When GdIn3 in Pm-3m is calculated with LDA, the cell volume V is 92.48 Å³ and the number of formula units Z is 1.
When Ga$_2$Pt$_5$ in Pnma, No. 62 is calculated with r2SCAN, the cell volume V (28 atoms) is 419.4 Å³ and the volume per atom is 14.98 Å³.
We ran PET-OMat-S (machine-learned potential) on TaCd3 in Pm-3m and found that its cell volume V is 79.66 Å³ and its number of atoms in the cell is 4.
When FeNb$_2$Ta$_2$ in I4/mmm, No. 139 is calculated with HISS, the cell volume V (10 atoms) is 168.0 Å³ and the volume per atom is 16.80 Å³.
We ran PBEsol on NaLi2SbBr6 in R-3 and found that its cell volume V (hexagonal axes) is 847.0 Å³ and its number of formula units Z is 3.
We ran r2SCAN on Mo$_3$Al$_2$N$_6$ in P6$_3$22, No. 182 and found that its cell volume V (22 atoms) is 212.1 Å³ and its volume per atom is 9.640 Å³.
We ran PET-MAD-S 1.6 (machine-learned potential) on WTa$_{10}$ in C2/m, No. 12 and found that its cell volume V is 393.5 Å³ and its number of formula units Z is 2.
We ran PET-MAD-S 1.6 (machine-learned potential) on NiAs-type CuSn and found that its cell volume V (Z = 2) is 74.74 Å³.
We ran r2SCAN on Al$_9$Ac$_2$ in Cmcm, No. 63 and found that its cell volume V (Z = 4) is 963.6 Å³ and its volume per atom is 21.90 Å³.
We ran r2SCAN on ULa$_3$O$_6$Cl$_3$ in P6$_3$/m, No. 176 and found that its cell volume V is 446.2 Å³, its number of formula units Z is 2 and its volume per atom is 17.16 Å³.
We ran PET-OMat-S (machine-learned potential) on FeNaH$_3$ in P6$_3$/mmc, No. 194 and found that its cell volume V is 103.2 Å³ and its number of atoms in the cell is 10.
We ran PET-MAD-S 1.6+D3(BJ) (machine-learned potential) on ScCsTl$_2$F$_6$ in I4/m, No. 87 and found that its cell volume V is 396.2 Å³ and its number of atoms in the cell is 20.